First-principles data

| Crystal | Symmetry | Case | Functional | Remark | Result |
|---|---|---|---|---|---|
| Nd2MgZnAs2O2 | No. 115 | - | r2SCAN+rVV10 | - | bulk modulus 78 GPa |
| Fr3FeH6 (francium iron hydride) | No. 225 | - | r2SCAN | - | effective density of valence states at 300 K 1.3e+21 per cm³; distance to the next valence band of its spin 0.00 eV; distance to the valence top of the other spin 0.74 eV |
| CASN (CaAlSiN3) | No. 4 | T = 600 K | r2SCAN | - | lattice thermal conductivity 9.9 W/(m K); isotopically pure lattice thermal conductivity 9.9 W/(m K); lattice thermal conductivity in 100 nm grains 5.9 W/(m K); lattice thermal diffusivity 3.2 mm²/s; isochoric heat capacity 3.09 MJ/(m³ K); heat capacity weighted anharmonic linewidth percent of frequency 1.8 |
| Cu5O4(PO4)2 | No. 14 | - | r2SCAN | - | states at the Fermi level 0.13 per eV per atom |
| Zn2TiON2 | No. 36 | - | r2SCAN | without LO-TO splitting | highest zone-center phonon frequency 801 cm⁻¹ |
| CaMgSb | I4/mmm | -3% uniaxial strain along [001] | r2SCAN | - | mean transverse strain 0.449 % |
| Fe3CrO6 (iron chromium oxide) | No. 206 | - | r2SCAN+U | - | net magnetic moment 0.00 μB per atom |
| RbLiSnSb2 | I-4m2 | - | r2SCAN+rVV10 | - | quadrupole coupling size (Sb) 566 MHz; highest NQR line (Sb) 165 MHz |
| BN (110) (F-43m)/AlGaN2 (100) (Pmc2_1) [wurtzite (11-20)] | - | - | r2SCAN+rVV10 | - | work of separation 1.26 J/m²; shortest distance across 1.45 Å; interface dipole 0.980 eV |
| Ca2PF(010) surface | No. 59 | 10.6 Å thin film | MGGAC | - | calculated band gap 0.51 eV |
| Ta2N (10-10) (P-31m)/TiGa3 (112) (I4/mmm) | - | - | r2SCAN+rVV10 | - | work of separation 3.68 J/m²; shortest distance across 2.09 Å; contact potential 0.12 eV |
| La4SnBiSe2 (lanthanum tin bismuth selenide) | No. 10 | - | r2SCAN+rVV10 | - | bulk modulus 60 GPa |
| Ca8NiAg2 intermetallic | No. 12 | - | r2SCAN | - | nearest neighbours (Ca–Ni) 2.76 Å; nearest neighbours (Ca–Ag) 3.04 Å |
| MgYCu2 intermetallic | No. 225 | - | PET-MAD-S 1.6 (machine-learned potential) | - | lowest optical phonon at the zone centre (negative if imaginary) 101.0 cm⁻¹ |
| C4H4N4O | No. 14 | - | r2SCAN+rVV10 | - | distance to the next valence band 0.00 eV |
| HfTaS2Se2 | No. 156 | neutral V_Se (next to 3 Hf), pure-element reservoirs, 24-atom supercell | r2SCAN+rVV10+SOC | doubtful: it includes the strain energy of another functional's geometry | formation energy 3.76 eV |